Q: What does r2SCAN meta-GGA give for Y3IrSn2 (Pnma)?
A: The formation energy is -0.9 eV/atom.

Task: estimate the r2SCAN meta-GGA result for monoclinic Bi2ScRhO6 (P21/c).
Answer: formation energy -1.8 eV/atom

Q: What does r2SCAN meta-GGA give for tetragonal Rb3CmF8 (I4/mmm)?
A: The formation energy is -3.0 eV/atom.

Task: estimate the r2SCAN meta-GGA result for orthorhombic Sc3Te2 (Pnma).
Answer: formation energy -1.1 eV/atom

Q: What does r2SCAN+rVV10 give for monoclinic C10H14O4Pd (P21/c)?
A: The formation energy is -0.3 eV/atom.

Q: What does optB86b-vdW give for orthorhombic CsRbAgSeCl (Cmc21)?
A: The formation energy is -1.3 eV/atom.

Task: estimate the PET-OMAD-S (machine-learned potential) result for orthorhombic InAl4As4Sb (Imm2).
Answer: formation energy -0.3 eV/atom

Q: What does r2SCAN+rVV10 give for K2BaSbH (P4/mmm)?
A: The formation energy is -0.7 eV/atom.

Task: estimate the r2SCAN meta-GGA result for orthorhombic YAuGeS3 (Cmcm).
Answer: formation energy -1.0 eV/atom

Task: estimate the r2SCAN meta-GGA result for half-Heusler TiCoAs (F-43m).
Answer: formation energy -0.9 eV/atom

Task: estimate the revTPSS result for SrLi2Te2 (I4/mmm) (remark: doubtful: it includes the strain energy of another functional's geometry).
Answer: formation energy -1.3 eV/atom

Task: estimate the r2SCAN meta-GGA result for Pb3TiO5 (P21).
Answer: formation energy -1.9 eV/atom

Task: estimate the PBE0 result for LuAu2 (I4/mmm).
Answer: formation energy -0.9 eV/atom

Q: What does HSE06 hybrid DFT give for CuAlBr4 (I-4)?
A: The formation energy is -1.1 eV/atom.

Task: estimate the r2SCAN meta-GGA result for tetragonal Sr2CoPdN (P4/mmm).
Answer: formation energy -0.6 eV/atom

Q: What does r2SCAN-L give for tetragonal FeIn3 (P42/mnm) (remark: doubtful: it includes the strain energy of another functional's geometry)?
A: The formation energy is 0.1 eV/atom.